Computed values

r²SCAN run on hexagonal potassium platinum thallium boride (KPt6TlB2) [P6/mmm] finished: crystallographic density Dx = 15.31 g/cm^3, energy relative to the most stable decomposition products = -19 meV per atom, cohesive energy = 5.26 eV per atom, total DOS at the Fermi energy = 0.24 per eV per atom
r²SCAN run on HgSb2O6 [P-31m] finished: crystallographic density Dx = 7.50 g/cm^3, energy relative to the most stable decomposition products = -11 meV per atom, cohesive energy = 3.79 eV per atom
r²SCAN run on tetragonal uranium cobalt boride (UCo2B2) [I4/mmm] finished: crystallographic density Dx = 10.89 g/cm^3, energy relative to the most stable decomposition products = 32 meV per atom, cohesive energy = 5.83 eV per atom, total DOS at the Fermi energy = 0.34 per eV per atom
GGA-PBEsol run on triclinic LiBe3BO5 [P1] finished: crystallographic density Dx = 2.96 g/cm^3
r²SCAN+rVV10 run on NaLi2TaSe4 [P-42m] finished: crystallographic density Dx = 3.27 g/cm^3, energy relative to the most stable decomposition products = 66 meV per atom, cohesive energy = 4.05 eV per atom
GGA-PBE run on tetragonal VIr finished: crystallographic density Dx = 14.53 g/cm^3, energy relative to the most stable decomposition products = 27 meV per atom, cohesive energy = 6.86 eV per atom, total DOS at the Fermi energy = 1.12 per eV per atom
r²SCAN run on quadruple perovskite SrCu3Fe4O12 [Im-3] finished: crystallographic density Dx = 5.97 g/cm^3, energy relative to the most stable decomposition products = 7 meV per atom, cohesive energy = 4.76 eV per atom, total DOS at the Fermi energy = 0.14 per eV per atom
r²SCAN+rVV10 run on rhombohedral AlGeTe [R-3m] finished: crystallographic density Dx = 4.47 g/cm^3, cohesive energy = 3.77 eV per atom